First-principles data

DFT (LDA) gives the (100) YAu2Ga2 surface (space group I4/mmm, no. 139) (t_film = 4.0 Å) (remark: doubtful: it includes the strain energy of another functional's geometry) an E_surf of 1.49 J m⁻². r²SCAN+rVV10 with HSE06 band edges gives a film of Pt (111) on SnO2 (101) (remark: this method failed a lab check: a barrier's change between two metals on one substrate) an n-type SBH of 0.55 eV and a p-type SBH of 2.30 eV. DFT (r2SCAN) predicts that VW4Ir5 (space group P4/mmm) has a zz component of the V electric-field-gradient tensor in its principal axis system of 1.48 ×10²¹ V/m², a V quadrupolar asymmetry parameter ηQ of 0.34, a magnitude of e²qQ/h at the V site of 1.86 MHz and a frequency of the uppermost V NQR line of 0.394 MHz. DFT (r2SCAN) gives Sr2Rh5Zn5 (space group Pmmm, no. 47) a Sr 4d contribution to N(EF) in states per eV per Sr atom of 0.23, a Rh 4d contribution to N(EF) in states per eV per Rh atom of 0.64 and a Zn 3d contribution to N(EF) in states per eV per Zn atom of 0.013. HISS predicts that the (001) LaCoO3 surface (space group Pnma, no. 62) (t_film = 8.1 Å) has a net magnetization of 0.40 μB per atom. r²SCAN+rVV10 gives GaS2 (space group P-1, no. 2) a layer-to-layer distance in the crystal of 4.87 Å and a shortest distance between atoms in adjacent layers of 3.39 Å. TASK gives the (100) UOS surface (space group P4/nmm, no. 129) (t_film = 9.4 Å) a maximum site-projected spin moment of 2.249 μB. r²SCAN+rVV10 with HSE06 band edges predicts that F-43m GaSb(110) on P-3m1 TiS2(0001) has a VBO (GaSb relative to TiS2) of 0.25 eV and a CBO (GaSb relative to TiS2) of 0.25 eV. HSE06 + spin-orbit coupling predicts that electrons as charge carriers in Zn2SiO4 phase III has a S (300 K, doping 1e+18 cm⁻³) of -371 μV K⁻¹, a S (300 K, doping 1e+19 cm⁻³) of -184 μV K⁻¹ and a S (300 K, doping 1e+20 cm⁻³) of -54 μV K⁻¹. DFT (r2SCAN) predicts that ScAl2CNO (space group R-3m) (-3% uniaxial strain along [11-20]) has a minimum optical phonon frequency ω_min at the Γ point (imaginary modes negative) of 112.9 cm-1. DFT (r2SCAN) gives ZrTa2Ga (space group Cmcm, no. 63) a Zr 4d contribution to N(EF) in states per eV per Zr atom of 1.15, a Ta 5d contribution to N(EF) in states per eV per Ta atom of 0.79, a Ga 4s contribution to N(EF) in states per eV per Ga atom of 0.019 and a Ga 4p contribution to N(EF) in states per eV per Ga atom of 0.30. DFT (r2SCAN) gives Li2Pt2Ga3Si (space group P-4m2, no. 115) a density ρ of 9.55 g/cc, an energy above the lowest-energy combination of other phases of 72 meV/atom, a cohesive energy of the solid of 4.04 eV per atom and a density of states at the Fermi energy of 0.17 per eV per atom. DFT (r2SCAN) gives LiScW2O8 (space group C2/c, no. 15) an average Bader charge of Li of 0.92 e, an average Bader charge of Sc of 2.18 e, an average Bader charge of W of 3.12 e and an average Bader charge of O of -1.17 e. DFT (r2SCAN) gives EuCo2Al9 (space group P6/mmm, no. 191) a Co–Al nearest-neighbor distance of 2.26 Å and a Eu–Al nearest-neighbor distance of 3.49 Å. DFT (LDA) gives InAlO3 (space group Cmc21, no. 36) (remark: doubtful: it includes the strain energy of another functional's geometry) a ΔEf of -2.49 eV per atom. DFT (r2SCAN) predicts that Ba2Sr3InGa5 (space group P-6m2, no. 187) has a mean Ba Bader volume of 31.6 Å^3, a mean Sr Bader volume of 21.9 Å^3, a mean In Bader volume of 59.4 Å^3 and a mean Ga Bader volume of 27.0 Å^3.